Computed values

Compound	Symmetry	Functional	Remark	Result
Gd2Zn2SbAsO2	P4mm, tetragonal	r2SCAN meta-GGA	-	E_hull 7 meV atom⁻¹; E_coh per atom 4.67 eV per atom; crystallographic density D_x 7.48 g cm⁻³; ΔE_f with SOC -1.912 eV per atom
KBi(CO3)2	C2/c, monoclinic	r2SCAN meta-GGA	-	E_hull 0.0 meV atom⁻¹; E_coh per atom 5.14 eV per atom; crystallographic density D_x 4.39 g cm⁻³; ΔE_f with SOC -1.542 eV per atom
Hf2CoRhSb2	Pm, monoclinic	r2SCAN meta-GGA	-	E_hull 13 meV atom⁻¹; E_coh per atom 5.53 eV per atom; crystallographic density D_x 10.87 g cm⁻³; ΔE_f with SOC -0.859 eV per atom
Ba3TeSe2	P-3m1, trigonal	r²SCAN+rVV10	-	E_hull 11 meV atom⁻¹; E_coh per atom 4.72 eV per atom; crystallographic density D_x 5.04 g cm⁻³; ΔE_f with SOC -2.288 eV per atom
KMnBr2Cl	P4/mmm, tetragonal	r²SCAN+U+rVV10	-	E_hull 48 meV atom⁻¹; crystallographic density D_x 3.40 g cm⁻³
YAgSnS3	Pnma, orthorhombic	r2SCAN meta-GGA	-	E_hull 49 meV atom⁻¹; E_coh per atom 4.35 eV per atom; crystallographic density D_x 4.73 g cm⁻³; ΔE_f with SOC -1.156 eV per atom
C8H16MnN8O6	P21/c	r²SCAN+rVV10	-	E_hull 189 meV atom⁻¹; E_coh per atom 4.50 eV per atom; crystallographic density D_x 1.69 g cm⁻³
Ba4PoO6	R-3c, rhombohedral	r2SCAN meta-GGA	-	E_hull 8 meV atom⁻¹; E_coh per atom 4.88 eV per atom; crystallographic density D_x 6.69 g cm⁻³; ΔE_f with SOC -2.336 eV per atom
Fe2OF3	Pmn2_1, orthorhombic	r²SCAN+U	-	E_hull 32 meV atom⁻¹; crystallographic density D_x 4.39 g cm⁻³
Cs2MnV2O6Br2	Cmm2, orthorhombic	r²SCAN+U	-	E_hull 11 meV atom⁻¹; crystallographic density D_x 3.89 g cm⁻³
NaUCl5	C2/c, monoclinic	r²SCAN+U	-	E_hull 38 meV atom⁻¹; crystallographic density D_x 3.28 g cm⁻³
Tl3Pr2TbS6	C2/m, monoclinic	r²SCAN+rVV10	4f levels left out	E_hull 4 meV atom⁻¹; crystallographic density D_x 6.30 g cm⁻³; ΔE_f with SOC -1.650 eV per atom
K2TbTmO4	P2/m, monoclinic	r2SCAN meta-GGA	4f levels left out	E_hull 4 meV atom⁻¹; crystallographic density D_x 6.18 g cm⁻³
RbK3Br4	Cmmm	r²SCAN+rVV10	-	E_hull 4 meV atom⁻¹; E_coh per atom 3.17 eV per atom; crystallographic density D_x 2.99 g cm⁻³
Li2PbMnI6	R3, rhombohedral	r²SCAN+U+rVV10	-	E_hull 37 meV atom⁻¹; crystallographic density D_x 5.11 g cm⁻³; ΔE_f with SOC -0.946 eV per atom
BaSrZn	P4/nmm, tetragonal	r²SCAN+rVV10	-	E_hull 6 meV atom⁻¹; E_coh per atom 2.08 eV per atom; crystallographic density D_x 4.08 g cm⁻³
Cs2Pb2O3	I2_13, cubic	r²SCAN+rVV10	-	E_hull 0.0 meV atom⁻¹; E_coh per atom 3.76 eV per atom; crystallographic density D_x 6.63 g cm⁻³; ΔE_f with SOC -1.379 eV per atom
C12H12CoN8O2	P2_1/c, monoclinic	r²SCAN+rVV10	-	E_hull 294 meV atom⁻¹; E_coh per atom 4.88 eV per atom; crystallographic density D_x 1.85 g cm⁻³
BaSrZnSe3	Pnma, orthorhombic	r²SCAN+rVV10	-	E_hull 16 meV atom⁻¹; E_coh per atom 4.19 eV per atom; crystallographic density D_x 5.23 g cm⁻³
HgZnTe2	I-42d	r²SCAN+rVV10	-	E_hull 3 meV atom⁻¹; E_coh per atom 2.20 eV per atom; crystallographic density D_x 6.94 g cm⁻³; ΔE_f with SOC -0.349 eV per atom
NbTe2I2	C2/m, monoclinic	r²SCAN+rVV10	-	E_hull 23 meV atom⁻¹; E_coh per atom 3.41 eV per atom; crystallographic density D_x 6.04 g cm⁻³; ΔE_f with SOC -0.465 eV per atom
Gd2CuPo2O6(SO4)2	P-1	r²SCAN+U	-	E_hull 0.0 meV atom⁻¹; crystallographic density D_x 6.28 g cm⁻³; ΔE_f with SOC -1.985 eV per atom
Cs3NaMo2S8	P-3m1, trigonal	r²SCAN+rVV10	-	E_hull 26 meV atom⁻¹; E_coh per atom 3.98 eV per atom; crystallographic density D_x 3.33 g cm⁻³
Eu2YbN2	P-3m1, trigonal	r²SCAN+rVV10	-	E_hull 0.0 meV atom⁻¹; E_coh per atom 4.58 eV per atom; crystallographic density D_x 8.62 g cm⁻³; ΔE_f with SOC -1.286 eV per atom
C12H11BrO2	P2_1, monoclinic	r²SCAN+rVV10	-	E_hull 212 meV atom⁻¹; E_coh per atom 4.97 eV per atom; crystallographic density D_x 1.69 g cm⁻³
Ba6As2PCl3	C2/m, monoclinic	r²SCAN+rVV10	-	E_hull 0.0 meV atom⁻¹; E_coh per atom 4.27 eV per atom; crystallographic density D_x 4.33 g cm⁻³
Cd2SnAs4	Pnma, orthorhombic	r²SCAN+rVV10	-	E_hull 15 meV atom⁻¹; E_coh per atom 2.77 eV per atom; crystallographic density D_x 5.92 g cm⁻³; ΔE_f with SOC -0.144 eV per atom
SrPbZn2F8	I-4, tetragonal	r2SCAN meta-GGA	-	E_hull 23 meV atom⁻¹; E_coh per atom 4.19 eV per atom; crystallographic density D_x 5.46 g cm⁻³; ΔE_f with SOC -2.943 eV per atom
Ba8Bi3SbBr4	R-3m, rhombohedral	r²SCAN+rVV10	-	E_hull 45 meV atom⁻¹; E_coh per atom 3.86 eV per atom; crystallographic density D_x 5.34 g cm⁻³; ΔE_f with SOC -1.719 eV per atom
Bi2Cu(SeO3)4	P2_1/c, monoclinic	r²SCAN+U	-	E_hull 0.0 meV atom⁻¹; crystallographic density D_x 5.56 g cm⁻³; ΔE_f with SOC -1.020 eV per atom
C12H8Cl2N2O5	P-1	r²SCAN+rVV10	-	E_hull 381 meV atom⁻¹; E_coh per atom 5.02 eV per atom; crystallographic density D_x 1.80 g cm⁻³
GaHTe	Cm	r²SCAN+rVV10	-	E_hull 20 meV atom⁻¹; E_coh per atom 2.88 eV per atom; crystallographic density D_x 4.29 g cm⁻³; ΔE_f with SOC -0.254 eV per atom